Computed values

Ba2O9SrTi3 (space group No. 156) / HSE06+BSE / E_b (lowest direct exciton) 0.488 eV / index of refraction n at a wavelength of 589 nm accounting for electron-hole attraction 2.437
CuPt-ordered In2AsP (space group R3m), holes / r2SCAN with spin–orbit coupling (remark: The undoped crystal's own electrons and holes change the coefficient by 10 μV/K or more up to 10¹⁸ per cm³ at 600 K and up to 10¹⁹ at 900 K, and the second set's often at heavier doping and lower temperature too. Those values, of which some even have their sign reversed, hang on the gap, and on giving electrons and holes the same relaxation time. r2SCAN usually makes a gap too narrow. HSE06 gives these bands a gap of 0.74 eV) / maximum power factor per unit relaxation time (PF/τ) at room temperature 8.8 ×10¹⁰ W/(m K² s) / maximum power factor per unit relaxation time (PF/τ) at 600 K 29 ×10¹⁰ W/(m K² s) / maximum power factor per unit relaxation time (PF/τ) at 900 K 53 ×10¹⁰ W/(m K² s)